| Crystal | Space group | Theory | Remark | Result |
|---|---|---|---|---|
| TiAuB | Cmcm | DFT (r2SCAN) | - | second-order elastic constant C44 144 GPa; second-order elastic constant C55 170 GPa; second-order elastic constant C66 151 GPa |
| Zr2MnRh | P4/mmm | DFT (r2SCAN) | - | second-order elastic constant C11 160 GPa; second-order elastic constant C12 106 GPa; second-order elastic constant C13 89.8 GPa; second-order elastic constant C33 154 GPa; second-order elastic constant C44 54.0 GPa; second-order elastic constant C66 55.1 GPa |
| Sc3RhIn2AlGe2 | Amm2 | DFT (r2SCAN) | - | second-order elastic constant C44 59.1 GPa; second-order elastic constant C55 79.4 GPa; second-order elastic constant C66 77.1 GPa |
| Pd2AgBi | Fm-3m | DFT (r2SCAN) | - | second-order elastic constant C11 132 GPa; second-order elastic constant C12 114 GPa; second-order elastic constant C44 46.4 GPa |
| YMo16O44 | P1 | r²SCAN+U | - | second-order elastic constant C24 -4.2 GPa; second-order elastic constant C25 -0.5 GPa; second-order elastic constant C26 0.3 GPa; second-order elastic constant C34 -1.5 GPa; second-order elastic constant C35 0.5 GPa; second-order elastic constant C36 0.7 GPa |
| Mn5OF11 | P1 | r²SCAN+U | - | second-order elastic constant C11 50.8 GPa; second-order elastic constant C12 25.7 GPa; second-order elastic constant C13 12.1 GPa; second-order elastic constant C22 78.2 GPa; second-order elastic constant C23 27.3 GPa; second-order elastic constant C33 45.9 GPa |
| SrZnCo(PO4)2 | P-1 | r²SCAN+U | - | second-order elastic constant C24 -7.9 GPa; second-order elastic constant C25 8.1 GPa; second-order elastic constant C26 5.8 GPa; second-order elastic constant C34 4.8 GPa; second-order elastic constant C35 7.8 GPa; second-order elastic constant C36 3.8 GPa |
| Co2Ir | C2/m | DFT (r2SCAN) | - | second-order elastic constant C46 0.5 GPa |
| Sr2Cu3AgP4 | P-4m2 | DFT (r2SCAN) | - | second-order elastic constant C11 122 GPa; second-order elastic constant C12 74.0 GPa; second-order elastic constant C13 69.1 GPa; second-order elastic constant C33 138 GPa; second-order elastic constant C44 52.5 GPa; second-order elastic constant C66 32.0 GPa |
| Pr(HF)(BF4)2F | P21/m | DFT (r2SCAN) | - | second-order elastic constant C11 54.9 GPa; second-order elastic constant C12 27.2 GPa; second-order elastic constant C13 30.0 GPa; second-order elastic constant C22 76.1 GPa; second-order elastic constant C23 41.4 GPa; second-order elastic constant C33 58.5 GPa |
| BiAm3O3 | C2/m | DFT (r2SCAN) | - | second-order elastic constant C46 1.2 GPa |
| V4MoSe10 | R3m | r²SCAN+rVV10 | - | second-order elastic constant C11 153 GPa; second-order elastic constant C12 47.2 GPa; second-order elastic constant C13 12.2 GPa; second-order elastic constant C33 41.9 GPa; second-order elastic constant C44 12.0 GPa; second-order elastic constant C14 -2.9 GPa |
| SrSiN2 | P21/c | DFT (r2SCAN) | - | second-order elastic constant C46 -0.9 GPa |
| Zr2Au6Al | C2/m | DFT (r2SCAN) | - | second-order elastic constant C44 24.6 GPa; second-order elastic constant C55 64.5 GPa; second-order elastic constant C66 11.3 GPa; second-order elastic constant C15 -8.2 GPa; second-order elastic constant C25 13.7 GPa; second-order elastic constant C35 2.0 GPa |
| Cr3CAs | Cmcm | DFT (r2SCAN) | - | second-order elastic constant C44 78.7 GPa; second-order elastic constant C55 91.9 GPa; second-order elastic constant C66 104 GPa |
| CaTi2IrO8 | Cmmm | DFT (r2SCAN) | - | second-order elastic constant C11 434 GPa; second-order elastic constant C12 45.0 GPa; second-order elastic constant C13 194 GPa; second-order elastic constant C22 361 GPa; second-order elastic constant C23 62.9 GPa; second-order elastic constant C33 356 GPa |
| Tl5Pb3Br12 | P-62m | r²SCAN+rVV10 | - | second-order elastic constant C11 25.9 GPa; second-order elastic constant C12 10.9 GPa; second-order elastic constant C13 13.1 GPa; second-order elastic constant C33 21.2 GPa; second-order elastic constant C44 4.0 GPa |
| Ca3Rh2Zn4 | C2/m | DFT (r2SCAN) | - | second-order elastic constant C44 21.6 GPa; second-order elastic constant C55 20.2 GPa; second-order elastic constant C66 33.8 GPa; second-order elastic constant C15 -3.4 GPa; second-order elastic constant C25 -6.2 GPa; second-order elastic constant C35 -9.2 GPa |
| CuZnF5 | P21/c | DFT (r2SCAN) | - | second-order elastic constant C44 24.2 GPa; second-order elastic constant C55 29.7 GPa; second-order elastic constant C66 15.8 GPa; second-order elastic constant C15 4.8 GPa; second-order elastic constant C25 19.4 GPa; second-order elastic constant C35 -9.7 GPa |
| strontium peroxide | Pnma | DFT (r2SCAN) | elastically unstable | second-order elastic constant C11 107 GPa; second-order elastic constant C12 48.2 GPa; second-order elastic constant C13 52.6 GPa; second-order elastic constant C22 216 GPa; second-order elastic constant C23 26.6 GPa; second-order elastic constant C33 96.6 GPa |
| Y3NiAlS7 | P63 | DFT (r2SCAN) | - | second-order elastic constant C11 116 GPa; second-order elastic constant C12 35.9 GPa; second-order elastic constant C13 47.6 GPa; second-order elastic constant C33 115 GPa; second-order elastic constant C44 40.5 GPa |
| MoPt8 | I4/mmm | DFT (r2SCAN) | - | second-order elastic constant C11 383 GPa; second-order elastic constant C12 204 GPa; second-order elastic constant C13 237 GPa; second-order elastic constant C33 369 GPa; second-order elastic constant C44 108 GPa; second-order elastic constant C66 68.5 GPa |
| C24H20N2O10Pb2 | P-1 | r²SCAN+rVV10 | - | second-order elastic constant C11 41.8 GPa; second-order elastic constant C12 6.6 GPa; second-order elastic constant C13 19.2 GPa; second-order elastic constant C22 40.8 GPa; second-order elastic constant C23 6.6 GPa; second-order elastic constant C33 23.2 GPa |
| BaGa2Ge2O8 | P21/c | DFT (r2SCAN) | - | second-order elastic constant C11 114 GPa; second-order elastic constant C12 49.8 GPa; second-order elastic constant C13 60.6 GPa; second-order elastic constant C22 115 GPa; second-order elastic constant C23 40.7 GPa; second-order elastic constant C33 72.4 GPa |